Calculations on half-Heusler yttrium palladium bismuthide [#216] with r2SCAN yield a B/G of 2.06, a longitudinal wave speed c_L of 3.98 km/s, a transverse elastic wave velocity v_t of 2.16 km/s, an average acoustic velocity of 2.41 km/s, a Debye characteristic temperature of 246 K and a minimum lattice contribution to the thermal conductivity of 0.54 W/(m·K). With r2SCAN+U, we obtain for monoclinic CrNb2O6 [#15] (evaluated at temperature T = 600 K) a 100 × F_cubic/F_harmonic at classical thermal displacements of 21, a percentage contribution of four-phonon processes to the scattering of heat-carrying phonons of 13 and a tunnelling contribution as a percentage of thermal conductivity of 25. Calculations on Ba2PtAu [Fm-3m] with r2SCAN yield a minimum Ba–Au interatomic distance of 3.38 Å and a minimum Ba–Pt interatomic distance of 3.38 Å. Calculations on orthorhombic KTbCr2O8 [#19] with r2SCAN yield a bulk modulus of 36 GPa. Calculations on α-copper(II) niobate with r2SCAN yield a minimum Nb–O interatomic distance of 1.81 Å and a minimum Cu–O interatomic distance of 1.92 Å. Calculations on trigonal Mn2PdO6 [#162] (evaluated at temperature T = 300 K) with r2SCAN+U+rVV10 yield a median v_g (heat carriers, lowest-κ direction) of 1.3 km/s and a median τ of heat-carrying phonons along the direction of lowest κ of 31 ps. With r2SCAN+SOC, we obtain for the (110) surface of PdAu2Sn2Sb2 [C2/m] (11.9 Å film) (remark: doubtful: it includes the strain energy of another functional's geometry) a γ_surf of 0.7 J/m2. With PBEsol, we obtain for rhombohedral SrLaBiZrO6 [#146] an optical absorption threshold at 10 per micron of 3.814 eV, a reflectance (589 nm) of 16.81 %, a 589 nm refractive index of 2.390, an absorption index k at 589 nm of 0.000, a 193 nm refractive index of 2.032 and an absorption index k at 193 nm of 1.676. With r2SCAN + spin-orbit coupling, we obtain for conduction electrons in rhombohedral SnP2Se3S3 [#146] (remark: The undoped crystal's own electrons and holes change the coefficient by 10 μV/K or more up to 10¹⁸ per cm³ at 900 K, and the second set's often at heavier doping and lower temperature too. Those values hang on the gap, and on giving electrons and holes the same relaxation time. r2SCAN usually makes a gap too narrow. HSE06 gives these bands a gap of 1.51 eV) a thermopower at 600 K for a doping level of 1e+18 cm⁻³ of -550 μV/K, a thermopower at 600 K for a doping level of 1e+19 cm⁻³ of -359 μV/K, a thermopower at 600 K for a doping level of 1e+20 cm⁻³ of -209 μV/K and a thermopower at 600 K for a doping level of 1e+21 cm⁻³ of -98 μV/K. With r2SCAN+rVV10, we obtain for CH4CsN3 [Pnma] a N rms displacement from equilibrium along a, ⟨u_a²⟩^(1/2), at 298 K of 0.229 Å, a b-axis RMS displacement of N at 298 K of 0.124 Å, a N c-axis RMS displacement at 298 K of 0.213 Å, a H rms displacement from equilibrium along a, ⟨u_a²⟩^(1/2), at 298 K of 0.215 Å, a b-axis RMS displacement of H at 298 K of 0.167 Å and a H c-axis RMS displacement at 298 K of 0.214 Å. Calculations on tetragonal Hf2Pd2InBi [#122] with HSE06 + spin-orbit coupling yield an a-axis electrical conductivity per relaxation time σ/τ of the undoped material at 300 K of 0.00046 ×10¹⁸ per Ω m s, an a-axis electrical conductivity per relaxation time σ/τ of the undoped material at 600 K of 0.12 ×10¹⁸ per Ω m s, an a-axis electrical conductivity per relaxation time σ/τ of the undoped material at 900 K of 1.0 ×10¹⁸ per Ω m s, an intrinsic c-axis conductivity normalised by the relaxation time τ at 300 K of 0.00035 ×10¹⁸ per Ω m s, an intrinsic c-axis conductivity normalised by the relaxation time τ at 600 K of 0.11 ×10¹⁸ per Ω m s and an intrinsic c-axis conductivity normalised by the relaxation time τ at 900 K of 0.93 ×10¹⁸ per Ω m s. Calculations on the (0001) facet of rhombohedral BaCo2(AsO4)2 (barium cobalt arsenate) [#148] (outermost layer half a plane of Ba, subsurface O) with r2SCAN+U yield a γ_surf of 0.6 J/m2.